Computed values

GGA-PBEsol run on MnP-type vanadium monosulfide, ε_biax = -1% in the (001) plane finished: lowest optical phonon at the zone centre (negative if imaginary) = 147.1 cm⁻¹
MACE-MPA-0 (machine-learned potential) run on Pd3In [Pm-3m], ε_biax = -1.5% in the (111) plane finished: lowest optical phonon at the zone centre (negative if imaginary) = 103.5 cm⁻¹
GGA-PBEsol run on MgCdVO4 [Cm] finished: lowest optical phonon at the zone centre (negative if imaginary) = 75.30 cm⁻¹
PET-OMat-S (machine-learned potential) run on SnTaF6 [Fm-3m], cell parameters taken from FeTaF6 finished: lowest optical phonon at the zone centre (negative if imaginary) = -168.9 cm⁻¹
GGA-PBEsol run on B3N2Sb [P-4m2] finished: lowest optical phonon at the zone centre (negative if imaginary) = -170.0 cm⁻¹
PET-OMAD-S (machine-learned potential) run on Ga4AlP5 [I-4] finished: lowest optical phonon at the zone centre (negative if imaginary) = 105.6 cm⁻¹
GGA-PBEsol run on V2Mn3Al [Cmmm], +0.8% uniaxial strain along [100] (remark: doubtful) finished: lowest optical phonon at the zone centre (negative if imaginary) = 178.8 cm⁻¹
PET-OMat-S (machine-learned potential) run on LiAlS2 (lithium aluminum disulfide) [I-42d] finished: lowest optical phonon at the zone centre (negative if imaginary) = 134.2 cm⁻¹
GGA-PBEsol run on In4NAs2Sb [P3m1] finished: lowest optical phonon at the zone centre (negative if imaginary) = 25.92 cm⁻¹
r²SCAN run on Ir5Pt3 [P4/mmm], cell parameters taken from Ir5Rh3 finished: lowest optical phonon at the zone centre (negative if imaginary) = 55.80 cm⁻¹
GGA-PBEsol run on Ag5Cu [P4/mmm] finished: lowest optical phonon at the zone centre (negative if imaginary) = 65.81 cm⁻¹, resistivity from phonons at 300 K (in the basal plane) = 2.071 μΩ cm, resistivity from phonons at 300 K (along c) = 2.083 μΩ cm, electron-phonon coupling constant λ = 0.140, electrons' mean free path at 300 K = 42.55 nm
r²SCAN run on MgZr3 [I4/mmm] finished: lowest optical phonon at the zone centre (negative if imaginary) = 104.8 cm⁻¹
Stillinger-Weber (force field) run on Hg3ZnSe4 [Amm2], at a pressure of 2 GPa finished: lowest optical phonon at the zone centre (negative if imaginary) = 46.85 cm⁻¹
PET-OMat-S (machine-learned potential) run on NiGe2 (nickel digermanide) [Pnnm] finished: lowest optical phonon at the zone centre (negative if imaginary) = 54.93 cm⁻¹
r²SCAN run on AgGaTe2 (silver gallium telluride) [I-42d], ε_biax = -1.5% in the (110) plane finished: lowest optical phonon at the zone centre (negative if imaginary) = 27.54 cm⁻¹
MACE-MPA-0 (machine-learned potential) run on Mg5SSeTe3 [R3m] finished: lowest optical phonon at the zone centre (negative if imaginary) = 26.47 cm⁻¹
GGA-PBEsol run on CsNaAuBi [Ama2] finished: lowest optical phonon at the zone centre (negative if imaginary) = 26.18 cm⁻¹
HSE run on PbNi2Sn2O7 [I4/mmm], cell parameters taken from BaNi2Sn2O7 finished: lowest optical phonon at the zone centre (negative if imaginary) = -76.67 cm⁻¹
PET-OMat-S (machine-learned potential) run on La2PO2 [I4/mmm] finished: lowest optical phonon at the zone centre (negative if imaginary) = 110.6 cm⁻¹
GGA-PBEsol run on BaCaOSe [P63mc], cell parameters taken from BaCaOS finished: lowest optical phonon at the zone centre (negative if imaginary) = 48.64 cm⁻¹, mean electronic relative permittivity = 4.418, long-wavelength refractive index (mean over directions) = 2.102, birefringence (extraordinary less ordinary index) = -0.019
GGA-PBEsol run on GeSi7 [P-4m2], +4.5% biaxial strain in the (001) plane finished: lowest optical phonon at the zone centre (negative if imaginary) = 100.4 cm⁻¹, mean lattice thermal conductivity at 300 K = 48.79 W/(m K), lattice thermal conductivity across the c axis at 300 K = 58.08 W/(m K), lattice thermal conductivity along the c axis at 300 K = 30.20 W/(m K), mean lattice thermal conductivity at 300 K with a single isotope of each element = 53.13 W/(m K)
GFN1-xTB (tight binding) run on Al5As4Sb [I-4m2] finished: lowest optical phonon at the zone centre (negative if imaginary) = -35.17 cm⁻¹
GGA-PBEsol run on In7Pb5 [Pmm2] finished: lowest optical phonon at the zone centre (negative if imaginary) = 16.91 cm⁻¹
GGA-PBEsol run on ZnO (zinc oxide), under +3% shear between [1-100] and [11-20] finished: lowest optical phonon at the zone centre (negative if imaginary) = 86.87 cm⁻¹
r²SCAN run on Al2BAs3 [P3m1], at 1.5 GPa finished: lowest optical phonon at the zone centre (negative if imaginary) = 68.76 cm⁻¹, mean lattice thermal conductivity at 300 K = 39.18 W/(m K), lattice thermal conductivity across the c axis at 300 K = 40.99 W/(m K), lattice thermal conductivity along the c axis at 300 K = 35.56 W/(m K), mean lattice thermal conductivity at 300 K with a single isotope of each element = 39.41 W/(m K)
MACE-MPA-0 (machine-learned potential) run on RuCu2Ag [P3m1] finished: lowest optical phonon at the zone centre (negative if imaginary) = 60.07 cm⁻¹
SevenNet-0 (machine-learned potential) run on Cu2InGaSe4 [I-4], ε_[110] = +1%, uniaxial finished: lowest optical phonon at the zone centre (negative if imaginary) = 49.18 cm⁻¹
PET-OMAD-S (machine-learned potential) run on CuNb2S5O [P1], ε_[010] = +1.5%, uniaxial finished: lowest optical phonon at the zone centre (negative if imaginary) = 83.23 cm⁻¹
SevenNet-l3i5 (machine-learned potential) run on La2Rh4CuNiB2 [I4/mmm] finished: lowest optical phonon at the zone centre (negative if imaginary) = -69.58 cm⁻¹
HSE run on BaMnZnF6 [P312] finished: lowest optical phonon at the zone centre (negative if imaginary) = 72.75 cm⁻¹
GGA-PBEsol run on TaCuGaAl [Pmmm] finished: lowest optical phonon at the zone centre (negative if imaginary) = 119.7 cm⁻¹, electron-phonon coupling constant λ = 0.166, electrons' mean free path at 300 K = 21.20 nm
HSE run on MoGeP [P4/nmm] finished: lowest optical phonon at the zone centre (negative if imaginary) = 140.4 cm⁻¹